ZB indium(III) phosphide, strontium at the indium position by r2SCAN+rVV10 with HSE06 band edges => unpaired electron count at charge +1 0.00, unpaired electron count at charge 0 1, unpaired electron count at charge -1 0.00
orthorhombic Li4GeO4 (lithium orthogermanate) (space group No. 63), germanium vacancy defect by r2SCAN with HSE06 band edges (remark: further charges may be stable) => unpaired electron count at charge -4 0.00